Co2SnSi (space group Imm2)
functional: DFT-PBE
unit cell volume: 357.1 Å³
number of formula units Z: 6

Zn5S3Se2 (space group R3m)
functional: DFT-PBEsol
unit cell volume (hexagonal axes): 614.2 Å³
number of atoms in the cell: 30

h-InTbO3
functional: DFT-PBE
volume of the conventional unit cell: 435.9 Å³
number of formula units Z: 6

In4Ge2TeS (space group I-4)
functional: hybrid DFT (HSE06)
unit cell volume: 484.6 Å³
number of formula units Z: 2
volume per atom: 30.29 Å³

ZnAlSbS (space group R3m)
functional: PET-OMAD-S (machine-learned potential)
cell volume V (hexagonal axes, 12 atoms): 290.4 Å³
volume per atom: 24.20 Å³

Co3Pt2Ni3 (space group R-3m)
functional: DFT (r2SCAN)
volume of the conventional unit cell (hexagonal axes): 294.9 Å³
number of atoms in the cell: 24
volume per atom: 12.29 Å³

Hf2CaBaO6 (space group P4/mmm)
functional: MACE-MPA-0 (machine-learned potential)
cell volume V: 143.3 Å³
number of formula units Z: 1
volume per atom: 14.33 Å³

K2MgMoO2(PO4)2 (space group P1)
functional: DFT (r2SCAN)
conventional cell volume: 903.7 Å³
number of formula units Z: 4

Hf5C2N3 (space group I4/mmm)
functional: MACE-MPA-0 (machine-learned potential)
volume of the conventional unit cell (20 atoms): 239.8 Å³
volume per atom: 11.99 Å³

SnIn2CdP4 (space group I-4)
functional: r2SCAN+rVV10
unit-cell volume (Z = 2): 405.4 Å³

W11Y8O46 (space group P2)
functional: r2SCAN+U
volume of the conventional unit cell (65 atoms): 925.0 Å³

RbC8 (space group Fddd)
functional: DFT (r2SCAN)
volume of the conventional unit cell (Z = 8): 959.7 Å³
volume per atom: 13.33 Å³

PbBaPBr (space group Pmm2)
functional: AM05
volume of the conventional unit cell: 177.6 Å³
number of formula units Z: 1
volume per atom: 44.40 Å³

AuZn3 (space group Pm-3n)
functional: DFT (r2SCAN)
unit cell volume (32 atoms): 483.8 Å³

MnCuK2F6 (space group P4/m)
functional: r2SCAN+U
unit cell volume (Z = 2): 276.6 Å³
volume per atom: 13.83 Å³

CoMo2P (space group Amm2)
functional: DFT (r2SCAN)
cell volume V: 105.7 Å³
number of atoms in the cell: 8

NbVO4 (space group Pmma)
functional: DFT-PBE
unit cell volume: 215.0 Å³
number of formula units Z: 2
volume per atom: 17.92 Å³

GaSi3 (space group Fm-3m)
functional: DFT (r2SCAN)
unit cell volume (16 atoms): 243.8 Å³
volume per atom: 15.24 Å³

BiSbSe3 (space group R3m)
functional: PBE+D3
cell volume V (hexagonal axes): 422.5 Å³
number of formula units Z: 3
volume per atom: 28.17 Å³

Mg2CuFeO3Se (space group P4/nmm)
functional: DFT-PBEsol
unit cell volume (16 atoms): 199.8 Å³
volume per atom: 12.49 Å³

UAc3O6Cl3 (space group P6_3/m)
functional: DFT (r2SCAN)
unit cell volume (26 atoms): 480.0 Å³

YLiCs2I6 (space group Fm-3m)
functional: DFT (r2SCAN)
unit cell volume: 1734 Å³
number of atoms in the cell: 40

Ga4AlPN6 (space group R3)
functional: DFT (r2SCAN)
unit cell volume (hexagonal axes): 403.3 Å³
number of atoms in the cell: 36

In7CuBa2 (space group P-4m2)
functional: DFT (r2SCAN)
cell volume: 286.1 Å³
number of formula units Z: 1